C26H16O2 (P21/c), under an applied pressure of 1 GPa
functional: rVV10
mean electron mass: 1.22 m_e

Ca2CrRuO6 (C2/m)
functional: r2SCAN+U
mean electron mass: 1.30 m_e

SrCaCdO2Cl2 (Cm)
functional: r²SCAN
mean electron mass: 0.48 m_e

SnMoO4 (I41md)
functional: HSE
mean electron mass: 0.70 m_e

RaAlInBr6 (R3)
functional: r2SCAN+D3(BJ)
mean electron mass: 1.12 m_e

anticotunnite sodium sulphide
functional: r²SCAN
mean electron mass: 0.29 m_e

Sn3Si2GeN8 (Cm), at 10 GPa
functional: HSE
mean electron mass: 0.32 m_e

cubic calcium metasilicate perovskite, under an applied pressure of 3 GPa
functional: N12
mean electron mass: 0.43 m_e

ordered ZrI1.5Cl1.5 (Amm2)
functional: r2SCAN+rVV10
mean electron mass: 2.10 m_e

Na2TlSbF6 (R3)
functional: r²SCAN
mean electron mass: 0.75 m_e

ordered NiBr0.5Cl1.5 (P1), P1-ordered, unlike-pair fraction 36%
functional: r²SCAN
remark: doubtful: the gap is so narrow that the bands may be inverted
mean electron mass: 1.42 m_e

Ba5P2OS (Cmc21)
functional: r2SCAN+rVV10
mean electron mass: 0.40 m_e

C2H14N2O6P2 (P21/c)
functional: r2SCAN+rVV10
mean electron mass: 1.10 m_e

C6H6In2F2Se4 (P-1), under an applied pressure of 1 GPa
functional: r2SCAN+D3(BJ)
mean electron mass: 0.68 m_e

C7H4F2Se (P21/m)
functional: HLE17
remark: doubtful
mean electron mass: 2.35 m_e

Zr2N2Se (P-3m1)
functional: r²SCAN
mean electron mass: 0.43 m_e

RbK2Cu3P2 (R-3m), uniaxially strained by +0.75% along [11-20]
functional: HSE
remark: doubtful
mean electron mass: 0.41 m_e

Y3ScTe6 (R-3)
functional: r2SCAN+rVV10
mean electron mass: 2.00 m_e

CdHgZn2Te2Se2 (Pm)
functional: GGA-PBEsol
remark: doubtful: the gap is so narrow that the bands may be inverted
mean electron mass: 0.04 m_e

2H-ScCuO2 (P63/mmc), +1.5% uniaxial strain along [0001], other dimensions held
functional: GGA-PBEsol
mean electron mass: 1.09 m_e

Ba2PdIrO6 (C2/m)
functional: r²SCAN
mean electron mass: 19.00 m_e

Cs3Pb2P7O21 (P-1)
functional: r²SCAN
mean electron mass: 3.40 m_e

LaBi2O4Cl (P4/mmm)
functional: HISS
mean electron mass: 0.30 m_e

SrZn2WN4 (I-42m)
functional: r²SCAN
mean electron mass: 0.72 m_e

C20H18Fe3N4O18 (P-1)
functional: r2SCAN+rVV10
mean electron mass: 7.40 m_e

SrNi2TeO6 (R3)
functional: r2SCAN+U
mean electron mass: 0.46 m_e

CaAs2O4 (I4/mmm)
functional: GGA-PBEsol
mean electron mass: 0.24 m_e

calcium sulfide (P63/mmc)
functional: GGA-PBEsol
mean electron mass: 0.55 m_e

BeFe2PaO6 (P1)
functional: r2SCAN+U
mean electron mass: 40.00 m_e

Cr2(NH3)6(NH2)3I3 (P63/mmc)
functional: r2SCAN+rVV10
mean electron mass: 4.80 m_e

Li3Y3TiS8 (R-3m)
functional: r²SCAN
mean electron mass: 1.70 m_e

Ba2CoZnO2S2 (P3m1)
functional: GGA-PBEsol
remark: doubtful: the gap is so narrow that the bands may be inverted
mean electron mass: 5.82 m_e